Computed values

Calculations on a neutral cobalt antisite on the germanium site in Ru₃Co₃Ge₂Si₄ in Amm2 (36-atom cell) with HISS yield a DOS near E_F (about ±0.4 eV) of 0.218 states/eV per atom, a spin polarization near the Fermi level of 30.70 %, a total spin moment per cell of 10.86 μB and a largest on-site spin moment of 1.744 μB.

As measured, Ru (P63/mmc) has a shear modulus of 172 GPa and a Young's modulus of 414 GPa (static). Calculations on Ru (elemental ruthenium) in Fm-3m with PBEsol yield a DOS near E_F (about ±0.4 eV) of 1.069 states/eV per atom, a G_VRH of 205.2 GPa, a Young's modulus E in the Hill approximation of 513.4 GPa, a C11 of 521.0 GPa, a C12 of 255.3 GPa and a C44 of 274.5 GPa.

Calculations on Zr₂MnRh in P4/mmm (P4/mmm order with 33% unlike pairs) with PBEsol yield a DOS near E_F (about ±0.4 eV) of 0.509 states/eV per atom.

Calculations on Sc₃Ni₂Cu in P-3m1 (-0.8% biaxial strain in the (0001) plane) with HSE06 yield a DOS near E_F (about ±0.4 eV) of 0.531 states/eV per atom, a strain energy of 1.215 meV per atom and a mean biaxial stress (tension positive) of -1.435 GPa.

With r2SCAN+D3(BJ), we obtain for CuO (copper monoxide) in P3₂21 a DOS near E_F (about ±0.4 eV) of 0.658 states/eV per atom and a highest Gamma-point phonon wavenumber of the calculated cell of 451.2 cm^-1.

Calculations on a platinum-on-silicon substitution (next to 3 Co and 6 Ti) in TiCoSi in P-62m (1 in 9) with r2SCAN+SOC (remark: doubtful: the average over energy may be far from the value at the Fermi level itself, and can even change the other way) yield a DOS near E_F (about ±0.4 eV) of 0.670 states/eV per atom.

With r2SCAN, we obtain for Y₆AlGaN₂ in Fm-3m a DOS near E_F (about ±0.4 eV) of 0.374 states/eV per atom.

Calculations on Mg₁₄ZnSi in P-6m2 with HISS yield a DOS near E_F (about ±0.4 eV) of 0.335 states/eV per atom.

Calculations on LaCuIn₃ in Fmm2 with PBEsol yield a DOS near E_F (about ±0.4 eV) of 0.340 states/eV per atom.

Calculations on Ti₃InN in C2/m with OFR2 yield a DOS near E_F (about ±0.4 eV) of 0.677 states/eV per atom.

With optB88-vdW, we obtain for Ti₆Ni₇Al₁₆ in Fm-3m a DOS near E_F (about ±0.4 eV) of 0.434 states/eV per atom.

Calculations on Cu₃AgBi₂O₈ in P-1 with PBEsol yield a DOS near E_F (about ±0.4 eV) of 0.461 states/eV per atom, a spin polarization near the Fermi level of 5.43 %, a largest on-site spin moment of 0.145 μB and a mixing enthalpy with respect to I41/a Cu₂BiO₄ and I41/a Ag₂BiO₄ of 4.998 meV per atom.